Simulation summary

## In1 Ni4 Sb1 Sn2 (space group Pmm2)
PBEsol+DMFT results
electronic specific heat coefficient Cel/T: 12.408 mJ/(mol K²)

## Bi1 Hf1 Zr2 (space group I-4)
DFT (r2SCAN) results
energy above hull (E_hull): 41 meV atom⁻¹
cohesive energy per atom: 5.28 eV/atom
electronic density of states at the Fermi level N(EF): 0.55 per eV per atom
bare linear specific-heat coefficient γb: 5.24 mJ/(mol K²)
crystal density: 9.94 g cm⁻³
spin-orbit-corrected formation energy per atom: -0.249 eV/atom

## Ag4 Ni3 O10 Sb2 (space group C2/m)
r²SCAN+U results
vibrational entropy at 50 K: 44 J/(mol K)
vibrational entropy at 100 K: 127 J/(mol K)
vibrational entropy at 200 K: 289 J/(mol K)
vibrational entropy at 298 K: 424 J/(mol K)
vibrational entropy at 600 K: 712 J/(mol K)
vibrational entropy at 1000 K: 944 J/(mol K)

## SrN2 (strontium pernitride) (space group I4/mmm)
DFT (r2SCAN) results
heat capacity at constant volume (50 K): 12.3 J/(mol K)
heat capacity at constant volume (100 K): 33.0 J/(mol K)
heat capacity at constant volume (200 K): 53.7 J/(mol K)
heat capacity at constant volume (298 K): 60.6 J/(mol K)
heat capacity at constant volume (600 K): 68.4 J/(mol K)
heat capacity at constant volume (1000 K): 72.0 J/(mol K)